DFT results

According to r²SCAN, monoclinic Ac₂(CN₂)S₂ (space group C2/m) (at 300 K) has a Λ_median of heat-carrying phonons of 53 nm, a median group velocity v_g of the heat carriers of 2.1 km/s and a median lifetime of heat-carrying phonons of 24 ps. At the r²SCAN + SOC level, stannite Cu₂CdSiTe₄ (remark: The undoped crystal's own electrons and holes change the coefficient by 10 μV/K or more up to 10¹⁸ per cm³ at 600 K and up to 10¹⁹ at 900 K, and the second set's often at heavier doping and lower temperature too. Those values hang on the gap, and on giving electrons and holes the same relaxation time. r2SCAN usually makes a gap too narrow. HSE06 gives these bands a gap of 1.10 eV) shows an intrinsic σ/τ along the a axis at 300 K of 1.5e-05 ×10¹⁸ per Ω m s, an intrinsic σ/τ along the a axis at 600 K of 0.015 ×10¹⁸ per Ω m s, an intrinsic σ/τ along the a axis at 900 K of 0.20 ×10¹⁸ per Ω m s, an intrinsic electrical conductivity in the c direction divided by the relaxation time at 300 K of 1.3e-05 ×10¹⁸ per Ω m s, an intrinsic electrical conductivity in the c direction divided by the relaxation time at 600 K of 0.013 ×10¹⁸ per Ω m s and an intrinsic electrical conductivity in the c direction divided by the relaxation time at 900 K of 0.17 ×10¹⁸ per Ω m s. At the r²SCAN level, hexagonal SrCuSi (space group P6₃/mmc) shows a resistivity–mean free path product along the worst axis of 155 ×10⁻¹⁶ Ω m². At the r²SCAN level, rhombohedral MgGa₂HfO₆ (space group R3) shows a m_n* parallel to the (001) plane of 0.40 m_0 and an effective mass of electrons along the crystallographic c axis of 0.39 m_0. At the r²SCAN with HSE06 band edges level, P(Si) in tetragonal ordered BeSn₀.₅Si₀.₅As₂ (space group I-4) (remark: further charges may be stable) shows a zero-phonon line (ZPL) for hole capture at q = 0 of 0.97 eV, a lattice relaxation energy for hole capture by the 0 charge state of 0.21 eV, a mean phonon energy ħω for hole capture at q = 0 of 30 meV, a lower bound on the HR factor for hole capture at charge 0 of 6.9, a ΔE_b (classical, nonradiative hole capture, q = 0) of 0.70 eV and an E_em (radiative h⁺ capture, initial charge 0) of 0.76 eV. At the r²SCAN with HSE06 band edges level, Ga(N) in orthorhombic Mg₂GaPN₄ (space group Pmn2₁) (site 4b at 0.22 0.81 0.09, in the growth that favours it most) (remark: further charges may be stable) shows a charge-state +2 formation energy (E_F at the VB maximum) of 1.53 eV, a charge-state +1 formation energy (E_F at the VB maximum) of 2.99 eV, a charge-state 0 formation energy (E_F at the VB maximum) of 5.32 eV, a charge-state -1 formation energy (E_F at the VB maximum) of 8.26 eV and a charge-state -2 formation energy (E_F at the VB maximum) of 12.22 eV. According to r²SCAN+rVV10, tetragonal AgGaSiSe₄ (space group I-4) (at 600 K) has a frequency below which phonons contribute 50% of κ_L of 26 cm⁻¹ and a frequency below which phonons contribute 90% of κ_L of 76 cm⁻¹. According to r²SCAN, orthorhombic Au₂Ag (space group Pnma) has a density of states within about 0.4 eV of the Fermi energy of 0.250 states/eV per atom.